scacchite (MnCl2) (R-3m) | r²SCAN+U+rVV10 | conventional cell volume (hexagonal axes, 9 atoms) 205.7 Å³
TiNb2N3 (P-6m2) | DFT (PBE) | cell volume 63.42 Å³ | number of atoms in the cell 6
Ag2CdVS2Te2 (No. 42) | DFT (PBEsol) | conventional cell volume (32 atoms) 821.3 Å³ | volume per atom 25.66 Å³
Pb3Ge7C2 (No. 8) | r2SCAN meta-GGA | cell volume V 547.8 Å³ | number of atoms in the cell 24
Mg2Y2Au2AgZn (No. 115) | rVV10 | volume of the unit cell 168.6 Å³ | number of atoms in the cell 8
Mn2AuTe6 (No. 61) | r2SCAN meta-GGA | unit cell volume (36 atoms) 998.3 Å³
Cd4ZnS2Te3 (No. 160) | Stillinger-Weber (force field) | unit cell volume (hexagonal axes) 869.1 Å³ | number of formula units Z 3
Sr2HfMnO6 (No. 225) | PBE+U | volume of the unit cell 505.2 Å³ | number of atoms in the cell 40
RbICl (P-1) | r²SCAN+D3(BJ)-ATM | unit cell volume (Z = 2) 241.0 Å³
CaH4S2Br2 (No. 12) | vdW-DF-cx | volume of the conventional unit cell (18 atoms) 364.6 Å³
AlHf2O3 (Cmcm) | r2SCAN meta-GGA | volume of the conventional unit cell 2160 Å³ | number of atoms in the cell 144
Na2NbNO6 (No. 155) | MACE-MPA-0+D3(BJ) (machine-learned potential) | unit cell volume (hexagonal axes, Z = 3) 409.4 Å³